DFT results

1. skutterudite EuFe4P12: r2SCAN formation energy -0.52 eV per atom
2. tetragonal Fe5SiB2 (No. 140): r2SCAN formation energy -0.27 eV per atom
3. Pt2IrAg (Pmmm): HSE06 (remark: doubtful: it includes the strain energy of another functional's geometry) formation energy 0.16 eV per atom
4. orthorhombic SrMgSnSe4 (No. 43): r2SCAN+rVV10, corrected for spin-orbit coupling formation energy -1.29 eV per atom
5. trigonal PbGeTeO6 (No. 149): PBEsol formation energy -1.43 eV per atom
6. orthorhombic Si6SnC2Ge3 (No. 42): optB86b-vdW (remark: doubtful: it includes the strain energy of another functional's geometry) formation energy 0.30 eV per atom
7. monoclinic BiCoPaO5 (No. 15): r2SCAN+U formation energy -2.35 eV per atom
8. trigonal BiRh3S6 (No. 163): r2SCAN formation energy -0.52 eV per atom
9. cubic TaCu3 (No. 225): AM05 formation energy 0.12 eV per atom
10. Sc2ZrNbO (P4/mmm): r2SCAN formation energy -1.20 eV per atom
11. triclinic CsLiBe2I4Cl2 (No. 1): r2SCAN+rVV10 formation energy -1.32 eV per atom
12. trigonal MgAu6Zn2 (No. 164): r2SCAN formation energy -0.23 eV per atom
13. ScWP2 (P3): r2SCAN+rVV10 formation energy -0.90 eV per atom
14. CoAuSn6 (R-3): PBEsol formation energy -0.05 eV per atom
15. orthorhombic Tl2CuCl3F (No. 71): r2SCAN+U formation energy -1.22 eV per atom
16. antifluorite rubidium oxide (No. 225): r2SCANh formation energy -1.03 eV per atom [experiment: formation enthalpy -339 kJ/mol (298 K)]
17. tetragonal CaNd2B15H2 (No. 139): r2SCAN formation energy -0.51 eV per atom
18. B2Al4P5As (P3m1): LDA formation energy -0.24 eV per atom
19. trigonal Sr3Mn2ScO9 (No. 164): r2SCAN+U formation energy -2.78 eV per atom
20. Ag2HgSiTe2Se2 (Pc): LDA (remark: doubtful: it includes the strain energy of another functional's geometry) formation energy -0.13 eV per atom
21. tetragonal Ni14AlSb (No. 123): r2SCAN formation energy -0.09 eV per atom
22. monoclinic Cs2Cd2SSe2 (No. 12): r2SCAN+SOC (remark: doubtful: it includes the strain energy of another functional's geometry) formation energy -1.11 eV per atom
23. monoclinic CeTm2O4 (No. 12): r2SCAN+U formation energy -3.73 eV per atom
24. orthorhombic V5Mo (No. 65): HSE06 formation energy -0.06 eV per atom
25. Zr3Bi2Sn (Cmcm): r2SCAN+SOC (remark: doubtful: it includes the strain energy of another functional's geometry) formation energy -0.42 eV per atom
26. rhombohedral Li3LaTe3 (No. 148): r2SCAN+rVV10 formation energy -1.40 eV per atom
27. monoclinic Ga5Al3SiO14 (No. 8): r2SCAN formation energy -2.57 eV per atom
28. Y2LaNi (P4mm): r2SCAN formation energy -0.08 eV per atom
29. tetragonal Au2RhSn (No. 123): r2SCAN formation energy -0.09 eV per atom
30. tetragonal Ti2Si (No. 140): LDA (remark: doubtful: it includes the strain energy of another functional's geometry) formation energy -0.72 eV per atom
31. hexagonal InNbS2 (No. 187): r2SCAN formation energy -1.04 eV per atom
32. rhombohedral TlLaTeS (No. 166): r2SCAN+rVV10 formation energy -1.56 eV per atom